Ir$_{2}$TlTe$_{2}$Cl$_{3}$ (Cmcm) by r2SCAN+rVV10 => net magnetic moment per f.u. 0.00 μB
LuAgSe$_{2}$ (P3m1) by r2SCAN+rVV10 => net magnetic moment 0.00 μB per formula unit
WTa$_{2}$Zr$_{2}$C$_{5}$ (P6$_{3}$/mmc) by r2SCAN => magnetic moment 0.00 μB per formula unit
NbNi4As2 (P42/mnm) by r2SCAN => total magnetic moment per formula unit 0.00 μB
half-Heusler IrZrSb by r2SCAN+D3 => magnetic moment 0.00 μB/formula unit
Bi3ZrIr4O14 (R-3m) by PBEsol => total magnetic moment 0.00 μB/formula unit
AgRhO3 (Im-3) by PBE => magnetic moment per formula unit 0.49 μB
Fe$_{3}$Ge (Pm$\bar{3}$n) by PBEsol => net magnetic moment per f.u. 6.83 μB
MoFeSr$_{2}$O$_{6}$ (P2$_{1}$/c) by r2SCAN+U => net magnetic moment per f.u. 4.0 μB
MgTe (Pm$\bar{3}$n) by HSEsol => magnetic moment 0.00 μB per formula unit
chalcopyrite InLiS$_{2}$ (I$\bar{4}$2d) by PBE => total magnetic moment 0.00 μB/formula unit
NpBr$_{3}$ (P6$_{3}$/m) by r2SCAN+rVV10 => magnetic moment per formula unit 0.00 μB
VHfS$_{4}$ (R$\bar{3}$m) by PBEsol (remark: another spin order may be lower) => net magnetic moment 1.74 μB/formula unit
Pb2BiInTeSe3 (Pmmm) by r2SCAN+rVV10 => magnetic moment per formula unit 0.00 μB
SrRbCs$_{2}$SiS$_{4}$Br (P2$_{1}$/c) by r2SCAN => magnetic moment 0.00 μB per formula unit
Pt$_{2}$MoS$_{6}$ (C2/m) by r2SCAN (remark: another spin order may be lower) => net moment per formula unit 2.00 μB